Simulation summary

| compound | space group | theory | result |
|---|---|---|---|
| Ag3Co2Cl8 | C2/m | r²SCAN+U | plasma frequency 0.96 eV; rms Fermi velocity 1.23 ×10⁵ m/s; resistivity times mean free path 73.3 ×10⁻¹⁶ Ω m²; lowest plasma frequency 0.82 eV; highest plasma frequency 1.14 eV; resistivity times mean free path along best axis 55.3 ×10⁻¹⁶ Ω m² |
| Hf3RhIr2Al3 | P-62m | DFT (r2SCAN) | states at the Fermi level per eV per atom of its element (Hf 5d) 0.45; states at the Fermi level per eV per atom of its element (Rh 4d) 0.47; states at the Fermi level per eV per atom of its element (Ir 5d) 0.35; states at the Fermi level per eV per atom of its element (Al 3p) 0.37 |